{"formula": "Bi2 Ga1 O6", "sg": "P42/mnm", "xc": "r2SCAN meta-GGA", "net magnetic moment [μB/formula unit]": 0.00}
{"formula": "Br8 Pa1 Sr1 Tl2", "sg": "P2/m", "xc": "r²SCAN+rVV10", "magnetic moment [μB/formula unit]": 1.00}